Computed values

Formula & Symmetry & Theory & Misfit strain for the best simple symmetry-preserving match to SrTiO$_3$(111) [%] \\
\hline
La3Ti4O12 & R32 & r2SCAN & 0.2 \\